formula	space group	functional	result
YZrSb	I4/mmm, no. 139	PET-OMat, quasi-harmonic to first order (on a structure that the potential relaxed and DFT didn't)	average linear thermal expansion coefficient at 300 K (machine-learning potential) 11.0 ×10⁻⁶ K⁻¹; average coefficient of linear thermal expansion between 300 and 1000 K from a machine-learned interatomic potential 11.3 ×10⁻⁶ K⁻¹; MLIP-predicted mode-averaged Gruneisen parameter at T = 300 K 1.65; MLIP-predicted coefficient of thermal expansion αa at 300 K 12.2 ×10⁻⁶ K⁻¹; linear thermal expansion coefficient along the b axis at 300 K from a machine-learned potential 12.2 ×10⁻⁶ K⁻¹; coefficient of linear thermal expansion parallel to c at 300 K (machine learning force field) 8.8 ×10⁻⁶ K⁻¹
TbOs2SiC	Cmcm, no. 63	PET-OMat, quasi-harmonic to first order, on a structure that the potential relaxed and DFT didn't	average linear thermal expansion coefficient at 300 K (machine-learning potential) 6.7 ×10⁻⁶ K⁻¹; MLIP-predicted coefficient of thermal expansion αa at 300 K 9.0 ×10⁻⁶ K⁻¹; linear thermal expansion coefficient along the b axis at 300 K from a machine-learned potential 0.8 ×10⁻⁶ K⁻¹